First-principles data

r²SCAN predicts that PdTi4S8 [F-43m] has a volume of 19 Å³ per atom.
r²SCAN+rVV10 gives the lanthanum aluminum antimonide La$_2$AlSb$_4$ [P$\bar{4}$m2] a volume of 29 Å³ per atom.
HSE06 predicts that NiAuSn intermetallic [I4/mmm] (ε_[100] = -0.75%, uniaxial) has a volume of 17 Å³ per atom.
r²SCAN predicts that TiVCrAl [F-43m] has a volume of 15 Å³ per atom.